DFT results

Mg4Ge in P4/nmm by vdW-DF-cx -> total magnetic moment 0.00 μB per formula unit
PtSnTe in Pca2₁ by r²SCAN -> magnetic moment 0.00 μB per formula unit
Hf₃Si in P4₂/n by r²SCAN -> total magnetic moment 0.00 μB per formula unit
Y₂Hf₂N₃ in R3̄m by r²SCAN (remark: the magnetic order is undecided) -> total magnetic moment 0.52 μB/formula unit